First-principles data

| Formula | Space group | Case | Functional | Remark | Electron effective mass m* [m₀] |
|---|---|---|---|---|---|
| orthorhombic Li2PdSe2 | Cmc2_1 | - | DFT-r2SCAN | - | 0.45 |
| monoclinic Ac2Br8Pb | C2/m | - | r2SCAN+rVV10 | - | 1.40 |
| Ag3VO4 | P-43n | - | DFT-r2SCAN | - | 1.30 |
| cubic CaI8K6 | Fm-3m | - | r2SCAN+rVV10 | - | 0.36 |
| ScGaAl2N4 | Pmm2 | - | DFT (LDA) | - | 0.52 |
| monoclinic Sc3Te6Y | P2_1/m | - | r2SCAN+rVV10 | - | 0.93 |
| Sr3BiAs | Pmmn | - | r2SCAN+rVV10 | - | 0.53 |
| monoclinic Li2S3Zr | C2/m | - | DFT-r2SCAN | - | 0.62 |
| W2MoSe4Te2 | Cm | - | r2SCAN+D3(BJ) | doubtful | 0.59 |
| AsS | Pbcn | - | r2SCAN+rVV10 | - | 0.36 |
| KAuTe3 | C2/c | - | r2SCAN+rVV10 | - | 0.49 |
| tetragonal Cd2GeN4Si | I-42m | +3% biaxial strain in (001), no Poisson relaxation | mBJ | - | 0.21 |